Simulation summary

amorphous Ta51Ni49 / DFT-r2SCAN (remark: a learned potential made the glass; this method failed its lab check) / total thermal conductivity k (600 K) 10.0 W/m·K
amorphous W60Zr26Ta14 / DFT-r2SCAN (remark: a learned potential made the glass; this method failed its lab check) / total thermal conductivity k (100 K) 2.07 W/m·K / total thermal conductivity k (150 K) 2.94 W/m·K / total thermal conductivity k (200 K) 3.77 W/m·K / total thermal conductivity k (250 K) 4.60 W/m·K / total thermal conductivity k (400 K) 7.10 W/m·K / total thermal conductivity k (500 K) 8.80 W/m·K
amorphous Ni54Ti27Hf19 / DFT-r2SCAN (remark: a learned potential made the glass; this method failed its lab check) / total thermal conductivity k (100 K) 1.71 W/m·K / total thermal conductivity k (150 K) 2.39 W/m·K / total thermal conductivity k (200 K) 3.04 W/m·K / total thermal conductivity k (250 K) 3.67 W/m·K / total thermal conductivity k (400 K) 5.57 W/m·K / total thermal conductivity k (500 K) 6.86 W/m·K